Simulation summary

CaFeIrSi2 [#119] by r2SCAN → conventional cell volume 162.5 Å³, number of atoms in the cell 10
Sr6AlGaO2 [#225] by BLYP → unit cell volume 1149 Å³, number of formula units Z 4
orthorhombic perovskite potassium niobate by HSE06 → unit cell volume (10 atoms) 129.8 Å³, volume per atom 12.98 Å³
ScGaN2 [P4/mmm] by PET-MAD-S 1.6 (machine-learned potential) → conventional cell volume (4 atoms) 42.03 Å³